Computed values

With r²SCAN, we obtain for Y₃HfRh₄ [P4/mmm] a formation energy of -0.89 eV per atom.
With r²SCAN+rVV10 shifted to the HSE06 gap, we obtain for AuCl₃ [P2₁/c] a computed absorption onset relative to the band gap of 0.28 eV, a threshold energy for direct absorption of 10 per micrometer of 2.80 eV, a linear absorption coefficient (direct transitions, 589 nm) of 0.00 per μm and a limiting efficiency of a 0.5-micrometre-thick solar cell based on the direct absorption spectrum of 9.4 %.
With r²SCAN+rVV10, we obtain for Ba₃PbBi₆Se₁₃ [P2₁/m] a distance to the convex hull of 0.0 meV atom⁻¹, an E_coh of 3.63 eV per atom, a crystal density of 6.96 g/cm3 and a formation energy with SOC of -0.936 eV per atom. Experiment gives it a density of 7.081 g/cm³ (monoclinic, 168 K, X-ray density from cell).
With rev-vdW-DF2, we obtain for NaYbP₂S₆ [P1̄] a computed bandgap of 0.00 eV.
With r²SCAN+U, we obtain for NaCo₂(SeO₄)₂(OH)·H₂O [Cm] an energy separation to the next valence band of the same spin of 0.00 eV.
Calculations on Pt6CuSn [P4/mmm] with r²SCAN yield a Fermi-level density of states of 0.98 per eV per atom.
With r²SCAN, we obtain for U₂Cr₃₀P₁₉ [P6̄] a saturation magnetisation μ_0M_s of 0.12 T and a spin polarization at the Fermi level of 9 %.
Calculations on HgGaSbTe [R3m] with r²SCAN+rVV10 yield a Te 5p projected DOS at the Fermi level (states/eV per Te atom) of 0.005.
Calculations on Sr₄Bi₆O₁₉ [I23] with HSE06 with spin–orbit coupling yield an intrinsic conductivity normalised by the relaxation time τ at 900 K of 0.0014 ×10¹⁸ per Ω m s.
With r²SCAN+rVV10, we obtain for YPSe3S [P-1] a main component Vzz of the EFG tensor at Y of -4.10 ×10²¹ V/m², an EFG asymmetry (Y) of 0.90, a main component Vzz of the EFG tensor at P of -1.67 ×10²¹ V/m², an EFG asymmetry (P) of 0.40, a main component Vzz of the EFG tensor at S of 17.5 ×10²¹ V/m² and an EFG asymmetry (S) of 0.10.
Calculations on BaMoO₄ [C2/m] with r²SCAN yield an electron effective mass of 12.00 m_0.
Calculations on the junction between LaScO₃ and BaZr₀.₇₅Ti₀.₂₅O₃ (substrate: BaZr₀.₇₅Ti₀.₂₅O₃(001)) with a dielectric-dependent hybrid with spin–orbit coupling (remark: this method failed a lab check: barrier for electrons) yield a conduction band offset ΔEc (positive if lower in LaScO₃) of -1.830 eV.